Simulation summary

InIrSe3 (C2/m), at 300 K | r²SCAN | median speed (heat carriers along the best direction): 1.7 km/s | median lifetime (heat carriers along the best direction): 57 ps
ClCsO$_3$U (P2$_1$/m), at a temperature of 300 K | r²SCAN | median speed (heat carriers along the best direction): 1.6 km/s | median lifetime (heat carriers along the best direction): 1.6 ps
Ni3PtO2(BO3)2 (C2/m), at 600 K | r²SCAN+U | median speed (heat carriers along the worst direction): 2.6 km/s | median lifetime (heat carriers along the worst direction): 18 ps
CsGdSiS4 (P212121), at 600 K | r²SCAN+rVV10 | median speed (heat carriers along the worst direction): 1.3 km/s | median lifetime (heat carriers along the worst direction): 6.9 ps
Li$_3$O$_4$V (Pmn2$_1$), at a temperature of 600 K | r²SCAN | median speed (heat carriers): 3.5 km/s
BNiSe$_3$ (C2/m), at a temperature of 600 K | r²SCAN+rVV10 | median speed (heat carriers along the best direction): 2.8 km/s | median lifetime (heat carriers along the best direction): 24 ps
Ga$_4$O$_8$Ti (C2/m), at a temperature of 600 K | r²SCAN | median speed (heat carriers along the best direction): 3.0 km/s | median lifetime (heat carriers along the best direction): 2.3 ps
rorisite (CaClF), at a temperature of 300 K | r²SCAN | median speed (heat carriers along the best direction): 2.2 km/s | median lifetime (heat carriers along the best direction): 1.8 ps
AsFeNTh (P4/nmm), at a temperature of 300 K | r²SCAN | median speed (heat carriers along the worst direction): 1.7 km/s | median lifetime (heat carriers along the worst direction): 100 ps
SrPdO3 (Cmcm), at 600 K | r²SCAN | median speed (heat carriers along the worst direction): 2.5 km/s | median lifetime (heat carriers along the worst direction): 9.7 ps
paraelectric SbSI (Pnma), at 300 K | r²SCAN+rVV10 | median speed (heat carriers along the best direction): 1.5 km/s | median lifetime (heat carriers along the best direction): 7.4 ps
β-GaS (P63/mmc), at 300 K | r²SCAN+rVV10 | median speed (heat carriers along the best direction): 2.2 km/s | median lifetime (heat carriers along the best direction): 40 ps
petedunnite (CaO$_6$Si$_2$Zn), at a temperature of 600 K | r²SCAN | median speed (heat carriers along the best direction): 2.6 km/s | median lifetime (heat carriers along the best direction): 0.75 ps
MgGa2S4 (R-3m), at 600 K | r²SCAN+rVV10 | median speed (heat carriers along the best direction): 2.3 km/s | median lifetime (heat carriers along the best direction): 8.3 ps
Mg2In2SeS4 (P-3m1), at 300 K | r²SCAN+rVV10 | median speed (heat carriers along the worst direction): 1.8 km/s | median lifetime (heat carriers along the worst direction): 84 ps
LuCuO3 (Pnma), at 600 K | r²SCAN | median speed (heat carriers along the worst direction): 1.9 km/s | median lifetime (heat carriers along the worst direction): 6.3 ps